Simulation summary

* LaRu2Ga2 in I4/mmm: r2SCAN meta-GGA average La Bader charge 1.56 e, average Ru Bader charge -0.77 e, average Ga Bader charge -0.01 e
* Co₂(SeO₃)F₂ in Pnma: r2SCAN+U average Co Bader charge 1.51 e, average Se Bader charge 2.10 e, average O Bader charge -1.17 e, average F Bader charge -0.80 e